Within PET-MAD-S 1.6 (machine-learned potential), C₂HfN₅Nb₆ [Imm2] (P = 8 GPa) is found to have an atomic volume of 11 Å^3/atom.